First-principles data

According to DFT (r2SCAN), Ca2Au3Sb in Pmm2 has a net magnetic moment of 0.00 μB per formula unit.

According to HISS, Cr2TaNbC4 in P2/m (remark: another spin order may be lower) has a net magnetic moment of 5.39 μB per formula unit.

According to r2SCAN+rVV10, IrTe in P63/mmc has a net magnetic moment of 0.00 μB per formula unit.

According to DFT (PBE), Co3V in I4/mmm (remark: another spin order may be lower) has a net magnetic moment of 2.24 μB per formula unit.

According to vdW-DF2, orthoferrite SmFeO3 (remark: in its own antiferromagnetic order; 4f moments left out) has a net magnetic moment of 0.00 μB per formula unit.

At the LDA+U level, CsCl-type TbMg (remark: other calculations of this phase find no net moment) shows a net magnetic moment of 6.33 μB per formula unit.

According to r2SCAN+U, MnOF in P21/c has a net magnetic moment of 0.00 μB per formula unit.

At the DFT (PBEsol) level, cubic tantalum carbide shows a net magnetic moment of 0.00 μB per formula unit.

At the DFT (r2SCAN) level, Sn3IrBa in I4mm shows a net magnetic moment of 0.00 μB per formula unit.

At the r2SCAN+rVV10 level, Hg2MgTe3 in P3m1 shows a net magnetic moment of 0.00 μB per formula unit.

At the DFT (r2SCAN) level, Mo2CeSi2C in P4/mmm shows a net magnetic moment of 0.00 μB per formula unit.

At the DFT (r2SCAN) level, In3Cu4Zr4Ge in P-43m shows a net magnetic moment of 0.00 μB per formula unit.